Computed values

GGA-PBEsol run on alpha-LiGaO₂ finished: heat capacity at constant pressure at 300 K = 78.84 J/(mol K), entropy at 298.15 K = 65.92 J/(mol K), long-wavelength refractive index (mean over directions) = 1.933, birefringence (extraordinary less ordinary index) = -0.156 [measured: LiGaO2 (Pna21): refractive index 1.7131 (at 1064 nm, least principal value)]
GGA-PBEsol run on SnPb₃Te₄ [Pm3̄m] finished: heat capacity at constant pressure at 300 K = 206.56 J/(mol K), entropy at 298.15 K = 430.96 J/(mol K)
GGA-PBEsol run on NaYSe2 [R-3m] finished: heat capacity at constant pressure at 300 K = 98.20 J/(mol K), entropy at 298.15 K = 149.24 J/(mol K), long-wavelength refractive index (mean over directions) = 2.492, birefringence (extraordinary less ordinary index) = -0.353
GGA-PBEsol run on rock-salt RbBr [Fm-3m], at 4.5 GPa finished: heat capacity at constant pressure at 300 K = 49.58 J/(mol K), entropy at 298.15 K = 94.94 J/(mol K) [measured: RbBr (Fm-3m) at ambient pressure: standard entropy 110 J/(mol K) (298 K); RbBr (fcc, Fm-3m) at ambient pressure: heat capacity 52.8 J/(mol K) (298 K)]